Simulation summary

We ran r²SCAN+rVV10 on the (0001) facet of Sb$_{4}$S$_{3}$ (R$\bar{3}$m, #166) (terminated by S over Sb) and found that its work function Φ is 5.0 eV.
We ran HSE06 on the (10$\bar{1}$0) facet of YNi$_{2}$Ga (R$\bar{3}$m, #166) (film thickness 11.8 Å) and found that its work function Φ is 3.6 eV.
When the (301) facet of LuCr$_{2}$Ga$_{4}$ (I4/mmm, #139) is calculated with PBEsol, the work function Φ is 4.1 eV.
We ran r2SCAN on the (213) facet of ThSi2-type BaGe$_{2}$ and found that its work function Φ is 2.8 eV.
We ran r2SCAN on the (130) facet of YNi$_{5}$B$_{2}$ (Immm, #71) (spin polarization neglected) and found that its work function Φ is 4.1 eV.
We ran r2SCAN on the (001) facet of FeCo$_{2}$B (Pnma, #62) and found that its work function Φ is 4.6 eV.
We ran r2SCAN on the (10-11) surface of NiCr3(SO4)6 (R3) (ending in O (out of SO) over O, S (out of SO) and O) and found that its work function Φ is 8.7 eV.
We ran LDA on the (111) facet of Rh$_{3}$Ga (Pm$\bar{3}$m, #221) (film thickness 13.1 Å) and found that its work function Φ is 5.3 eV.
When a (11$\bar{2}$0)-oriented slab of NiSnBi (approximately 8 Å thick, indexed in the ordered unit cell, with Sb on the outermost Sn sites) is calculated with HSE06, the work function Φ is 4.3 eV.
We ran r2SCAN on the (10$\bar{1}$1) facet of Sc$_{4}$Ru$_{3}$Al (R$\bar{3}$m, #166) (terminated by Al over Sc) and found that its work function Φ is 3.7 eV.
When the (100) surface of InAu7Ge2 (I4/mmm) (4.3 Å film) is calculated with HSE06 (remark: doubtful: the cells may differ in a second way, such as a distortion that only some of them made, so their differences needn't come from the stated change), the work function Φ is 4.4 eV.
We ran r2SCAN on the (110) facet of La$_{12}$Ni$_{6}$Zn (Im$\bar{3}$, #204) (spin polarization neglected) and found that its work function Φ is 2.7 eV.
We ran r2SCAN on the (0001) facet of Sr$_{2}$CuZnO$_{2}$Se$_{2}$ (P3m1, #156) (terminated by O over Sr and Se) and found that its work function Φ is 5.4 eV.
When the (10$\bar{1}$0) facet of GdPdTl (P$\bar{6}$2m, #189) (film thickness 20.0 Å) is calculated with r2SCAN, the work function Φ is 3.4 eV.
When the (010) facet of MnCoAl (Cmcm, #63) is calculated with r2SCAN, the work function Φ is 4.6 eV.
When the (11$\bar{2}$0) facet of CaYS$_{2}$ (P6$_{3}$/mmc, #194) (film thickness 7.7 Å) is calculated with PBEsol, the work function Φ is 2.6 eV.